r2SCAN meta-GGA gives Ca2Rh3Sb in R-3m a calculated band gap of 0.00 eV.
r2SCAN meta-GGA gives MoSi2-type Zr2Pd in I4/mmm a calculated band gap of 0.00 eV.
HSE06 hybrid DFT gives SrAgTaS4 in P21/m a calculated band gap of 2.88 eV.
HSE06 hybrid DFT gives BaTiN2 in I-42d a calculated band gap of 2.73 eV.
HSE06 hybrid DFT gives DyAl3C3 in Pnma (remark: 4f levels left out) a calculated band gap of 0.67 eV.
HSE06 hybrid DFT predicts that C24H36N2O6 in P-1 has a calculated band gap of 3.75 eV.
DFT-LDA gives Pd2Al3 in P63/mmc (at 6 GPa) a calculated band gap of 0.00 eV.
GW (G₀W₀@r2SCAN) predicts that ZnMo2O4 in Fd-3m has a calculated band gap of 1.99 eV.